According to WC, alpha-MgLiP has a unit cell volume of 215.8 Å³ and a number of formula units Z of 4.
At the SevenNet-0 (machine-learned potential) level, ordered K0.8Li0.2F (R-3m) shows a cell volume (hexagonal axes, 30 atoms) of 519.7 Å³ and a volume per atom of 17.32 Å³.
At the PBE level, sodium nitrite (Imm2) shows a cell volume (8 atoms) of 111.9 Å³.
At the r2SCAN level, V2KF6 (Fm-3m) shows a cell volume of 507.6 Å³ and a number of atoms in the cell of 36.
At the PET-OMAD-S (machine-learned potential) level, ScBiS3 (P21/m) shows a cell volume V (10 atoms) of 247.2 Å³ and a volume per atom of 24.72 Å³.
According to PET-MAD-S 1.6 (machine-learned potential), TiTaAl2 (P4/mmm) has a unit cell volume of 65.28 Å³ and a number of atoms in the cell of 4.
According to r2SCANh, Al23In8BP32 (P-42m) has a unit cell volume of 1361 Å³ and a number of atoms in the cell of 64.
According to PBEsol, La2MgCo2 (Cmmm) has a conventional cell volume (10 atoms) of 229.9 Å³.